Q: What does r2SCAN+rVV10 give for non-crystalline Si-C (9 at.% C, balance Si, density 2.411 g/cm³) (remark: a learned potential made the glass)?
A: The calculated pressure is -0.1 GPa.

Q: What does r2SCAN + SOC give for orthorhombic iron silicide Fe13Si3 [Amm2, #38]?
A: The spin part of the magnetisation is 2.02 T.

Task: estimate the r2SCAN+U result for triclinic NiFe2Ti3(PO4)6 [P1, #1].
Answer: opposite-spin valence band edge below the VBM 0.89 eV and opposite-spin conduction band edge above the CBM 0.02 eV

Experiment gives W10O29 (P2/m) a formation enthalpy of -16200 kJ/mol for W20O58 (monoclinic).
Task: estimate the r2SCAN+D3 result for β-tungsten oxide (W10O29).
Answer: ΔHf -2.3 eV/atom

Task: estimate the r2SCAN+rVV10 result for Ba6BiSb2As [P21/c].
Answer: CBM effective mass 0.28 m0

Q: What does r2SCAN-L give for BaNiF6 [R-3m] (+1.5% biaxial strain in the (0001) plane)?
A: The cell volume per atom is 14 Å³ per atom.

Q: What does HSE06 give for Cs3La2NpTe6 [C2/m]?
A: The calculated direct band gap is 2.21 eV.

Q: What does r2SCAN give for monoclinic manganese cobalt phosphide MnCo3P4 [Pm, #6]?
A: The free-carrier plasma frequency is 2.79 eV, the Fermi-surface rms average of vF is 4.28 ×10⁵ m/s, the bulk resistivity × electron mean free path is 29.7 ×10⁻¹⁶ Ω m², the smallest principal plasma frequency is 2.33 eV, the maximum Drude plasma frequency is 3.49 eV and the ρλ product along the best axis is 18.4 ×10⁻¹⁶ Ω m².

Q: What does HSE06 give for triclinic C13H10N2O6 [P-1, #2]?
A: The calculated E_gap is 3.2 eV.

Q: What does r2SCAN give for orthorhombic KSr(BH4)3 [Pna2_1, #33]?
A: The elastic stiffness constant C44 is 6.9 GPa, the elastic stiffness constant C55 is 10.3 GPa and the elastic stiffness constant C66 is 6.5 GPa.

Task: estimate the r2SCAN+rVV10 result for triclinic C18H24Au2Cl2N8P2 [P-1, #2].
Answer: elastic stiffness constant C44 3.6 GPa, elastic stiffness constant C55 6.0 GPa, elastic stiffness constant C66 3.6 GPa, elastic stiffness constant C14 -2.2 GPa, elastic stiffness constant C15 1.4 GPa and elastic stiffness constant C16 2.9 GPa

Task: estimate the r2SCAN result for tetragonal Hf2AuZn intermetallic [P4/mmm, #123].
Answer: magnitude of ms(Hf) with SOC 0.35 μ_B and net spin moment with SOC 1.17 μB per formula unit